First-principles data

Task: estimate the r2SCAN+U result for CaCr₂O₆ (space group C2/m, #12).
Answer: shear modulus 29.5 GPa, Young's modulus 70.3 GPa, Poisson ratio (ν) 0.19, density 3.13 g/cm^3, inverse volume compressibility 28.8 GPa and A^U 5.4

Task: estimate the r²SCAN result for GaNi₂Zr₂ (space group P4/mbm, #127).
Answer: shear modulus 58.6 GPa, Young's modulus 155 GPa, Poisson ratio (ν) 0.32, density 7.65 g/cm^3, inverse volume compressibility 147 GPa and A^U 0.12

Q: What does r²SCAN give for Mo₄Nb₃V (space group Pmmm, #47)?
A: The shear modulus is 74.6 GPa, the Young's modulus is 202 GPa, the Poisson ratio (ν) is 0.35, the density is 9.20 g/cm^3, the inverse volume compressibility is 227 GPa and the A^U is 0.82.

Q: What does r²SCAN give for Al₃La₁₂Y (space group P4/mmm, #123)?
A: The shear modulus is 20.1 GPa, the Young's modulus is 50.5 GPa, the Poisson ratio (ν) is 0.26, the density is 5.90 g/cm^3, the inverse volume compressibility is 35.0 GPa and the A^U is 0.31.

Q: What does r²SCAN give for Ca₅In₄Sn (space group P4/mmm, #123)?
A: The shear modulus is 21.5 GPa, the Young's modulus is 54.3 GPa, the Poisson ratio (ν) is 0.26, the density is 4.57 g/cm^3, the inverse volume compressibility is 38.3 GPa and the A^U is 2.7.

Task: estimate the r2SCAN+rVV10 result for Na4W5S20 (space group P1).
Answer: shear modulus 14 GPa and Young's modulus 36 GPa

Q: What does r2SCAN+rVV10 give for PbSb₂Te₄ (space group R3̄m, #166)?
A: The shear modulus is 21.9 GPa, the Young's modulus is 53.7 GPa, the Poisson ratio (ν) is 0.23, the density is 6.87 g/cm^3, the inverse volume compressibility is 31.1 GPa and the A^U is 1.8.

Q: What does r²SCAN give for Hf₈InPd₃ (space group P4/mmm, #123)?
A: The shear modulus is 51.5 GPa, the Young's modulus is 137 GPa, the Poisson ratio (ν) is 0.33, the density is 12.9 g/cm^3, the inverse volume compressibility is 130 GPa and the A^U is 1.9.

Q: What does r2SCAN+U give for Ba₃FeO₁₂W₂ (space group C2/c, #15)?
A: The shear modulus is 24 GPa and the Young's modulus is 64 GPa.

Task: estimate the r²SCAN result for Cu₂MgMnS₄ (space group I4̄2m, #121).
Answer: shear modulus 17.9 GPa, Young's modulus 49.6 GPa, Poisson ratio (ν) 0.38, density 3.60 g/cm^3, inverse volume compressibility 70.7 GPa and A^U 1.4

Task: estimate the r2SCAN+U result for F₆GaInNi (space group P312, #149).
Answer: shear modulus 14.8 GPa, Young's modulus 39.9 GPa, Poisson ratio (ν) 0.35, density 4.19 g/cm^3, inverse volume compressibility 40.3 GPa and A^U 1.1

Q: What does r²SCAN give for Ga₅MgPt (space group P4/mmm, #123)?
A: The shear modulus is 13.3 GPa, the Young's modulus is 38.0 GPa, the Poisson ratio (ν) is 0.42, the density is 7.66 g/cm^3, the inverse volume compressibility is 83.3 GPa and the A^U is 2.3.